DFT results

compound & space group & system & method & result \\
\hline
Sr4TiTa3O12 & Im-3m & - & r²SCAN & least plasma energy over polarisations 4.33 eV; ratio of the second-greatest to the greatest of the three principal plasma energies 1; transmittance of daylight through a film 200 nm thick 32 %; plasmonic quality −ε1/ε2 at 555 nm 0.00; reflectance at 555 nm 1 %; contrast of the reflectance between polarisations at 555 nm 0 points \\
MnGeOSe & P4/nmm & - & r²SCAN+rVV10 & energy above hull 444 meV/atom; cohesive energy 4.00 eV/atom; density 4.38 g/cm³ \\
AgNd3SiS7 & P63 & - & r²SCAN & electron density of states mass 1.6 m_e; effective density of conduction states at 300 K 5.1e+19 per cm³; distance to the next conduction band 0.53 eV; hole mass 1.5 m_e; hole density of states mass 2.4 m_e; effective density of valence states at 300 K 9.3e+19 per cm³ \\
La4As3Se & P2/c & - & r²SCAN+rVV10 & states at the Fermi level per eV per atom of its element (La 5d) 0.41; states at the Fermi level per eV per atom of its element (La 4f) 0.058; states at the Fermi level per eV per atom of its element (As 4s) 0.001; states at the Fermi level per eV per atom of its element (As 4p) 0.064; states at the Fermi level per eV per atom of its element (Se 4p) 0.042 \\
double perovskite FeCa2SbO6 & - & (001) surface plane, 2 O termination above FeSb, from the bulk band edges & r²SCAN+U & surface ionization energy 6.4 eV \\
InCo4Ge6 & I-42m & - & r²SCAN & field gradient Vzz (Co) -1.96 ×10²¹ V/m²; field gradient's asymmetry (Co) 0.48; quadrupole coupling size (Co) 19.9 MHz; highest NQR line (Co) 4.17 MHz; field gradient Vzz (In) 12.4 ×10²¹ V/m²; field gradient's asymmetry (In) 0.00 \\
Bi2Ca & I41/amd & - & r²SCAN+rVV10 & field gradient Vzz (Ca) -0.41 ×10²¹ V/m²; field gradient's asymmetry (Ca) 0.85; quadrupole coupling size (Ca) 0.404 MHz; highest NQR line (Ca) 0.080 MHz \\
KLaTe2 (10-14)/In2O3 (110) junction & - & - & r²SCAN+rVV10 & work of separation 1.24 J/m²; shortest distance across 2.21 Å; interface dipole 0.02 eV \\